Simulation summary

Crystal, Space group, System, Functional, Remark, Result
Mg2CdZn2Se5, Imm2, -, an optimally tuned hybrid (PBE-based), -, tuned SR EXX fraction 36.1 %; Wannier spread Ω of the orbital used for tuning 2.65 Å²
Ca3CdO4, Pm-3m, -, r²SCAN, -, modulus of rigidity (G) 76 GPa; E 189 GPa
Y6Ge2As3Te, C2/m, -, r2SCAN+rVV10, -, average Y Bader charge 1.76 e; average Ge Bader charge -1.85 e; average As Bader charge -1.82 e; average Te Bader charge -1.38 e
CoNi6Cu2, P-6m2, -, r²SCAN, -, atomic volume 10.8 Å^3/atom
Rb2Sr2WO6, C2/m, -, r2SCAN shifted to the HSE06 gap, -, n_∞ 1.82; high-frequency dielectric constant 3.32; index of refraction n for 589 nm light 1.86; Δn(λ → ∞) 0.053; birefringence at a wavelength of 589 nm 0.057; Abbe number V_d 28
CdAlNpO6, P-31c, -, r²SCAN, -, ab-plane effective electron mass 17 m0; electron effective mass along c 42 m0
C10H8CdN6S2, Cmce, -, r2SCAN+rVV10, -, 1s orbital population per H atom (occupied states) 0.6; VBM-referenced center of mass of the occupied H 1s partial DOS -6.39 eV; 3p orbital population per S atom (occupied states) 4.3; VBM-referenced center of mass of the occupied S 3p partial DOS -1.68 eV
VS2, P63mc, -, HSE, -, calculated bandgap energy 0.00 eV
PaUO4, I41/amd, -, r2SCAN+U, -, E above hull 0.0 meV atom⁻¹; mass per unit volume 10.76 g/cc
CaMgTi4O8, Amm2, -, r2SCAN+D3(BJ), -, atomic volume 10.1 Å^3/atom
ilmenite-type MgSnO3, R-3, "Sn on Mg's site, in the growth that favours it most", r2SCAN with HSE06 band edges, further charges may be stable, formation energy at the VBM for charge state +2 -5.75 eV
rutile SnO2, P42/mnm, "interstitial Li, in the growth that favours it most", r2SCAN with HSE06 band edges, -, formation energy at the VBM for charge state +1 -2.37 eV; formation energy at the VBM for charge state 0 0.44 eV
ScMnSi, P-62m, -, r²SCAN, -, electric field gradient (EFG) V_zz at scandium nuclei -0.80 ×10²¹ V/m²; Sc quadrupolar asymmetry parameter η_Q 0.45; Sc quadrupolar coupling constant C_Q (absolute value) 4.23 MHz; highest nuclear quadrupole resonance frequency of scandium 0.888 MHz; electric field gradient (EFG) V_zz at manganese nuclei 2.35 ×10²¹ V/m²; Mn quadrupolar asymmetry parameter η_Q 0.78
zinc-blende BeS, -, "Ga substituting for Be (Ga_Be), in the growth that favours it most", r2SCAN with HSE06 band edges, further charges may be stable, formation energy at the VBM for charge state +1 -1.58 eV; formation energy at the VBM for charge state -1 6.42 eV
In5GaP3Sb3, P3m1, "Sn substituting for Sb (site 1 of 3), 1 in 9", HSE, -, calculated E_gap (HOMO-LUMO) 0.000 eV
CsAgS3, C2/c, -, GW (G0W0 from PBEsol), -, calculated E_g (direct) 2.980 eV